MnLa2SrO6 (P2_1) by r2SCAN+U -> volume of the unit cell (Z = 4) 586.4 Å³
LaSO (Cmce) by MACE-MPA-0 (machine-learned potential) -> volume of the unit cell 471.6 Å³, number of formula units Z 8, volume per atom 19.65 Å³
ZnLi2Si3 (P3m1) by PET-OMat-S (machine-learned potential) -> conventional cell volume (Z = 1) 93.79 Å³, volume per atom 15.63 Å³
Sn2Sr (P-3m1) by r2SCAN meta-GGA -> unit cell volume (3 atoms) 99.33 Å³
DyCdSrSbO6 (F-43m) by DFT (PBE) -> volume of the unit cell (40 atoms) 580.3 Å³
Co2AcSrO6 (P4/mmm) by r2SCAN meta-GGA -> unit cell volume 115.1 Å³, number of atoms in the cell 10
chalcopyrite LiInSe2 (I-42d) by MACE-MPA-0 (machine-learned potential) -> unit cell volume 430.9 Å³, number of atoms in the cell 16
Zn3BeS4 (R3m) by r2SCAN meta-GGA -> unit cell volume (hexagonal axes) 439.2 Å³, number of atoms in the cell 24
Hg2SnCdTe4 (Pmmm) by DFT (PBEsol) -> cell volume (Z = 1) 223.5 Å³
Sn2CuAu (P-3m1) by MACE-MPA-0 (machine-learned potential) -> unit cell volume (Z = 3) 259.6 Å³
zinc-blende AlAs by vdW-DF-C09 -> unit cell volume 187.5 Å³, number of formula units Z 4, volume per atom 23.44 Å³
GeSi6C7 (R3m) by DFT (PBEsol) -> volume of the unit cell (hexagonal axes, 42 atoms) 443.8 Å³
CrB-type ZrSi by r2SCAN+D3(BJ)-ATM -> cell volume 139.5 Å³, number of atoms in the cell 8, volume per atom 17.44 Å³
Nb3Ca5O12 (P2_1/c) by r2SCAN meta-GGA -> volume of the conventional unit cell (40 atoms) 503.2 Å³
Li2S (Pn-3m) by r2SCAN meta-GGA -> unit cell volume 141.8 Å³, number of atoms in the cell 6
Cr4ZnCoO8 (F-43m) by PET-OMat-S (machine-learned potential) -> unit cell volume (Z = 4) 610.7 Å³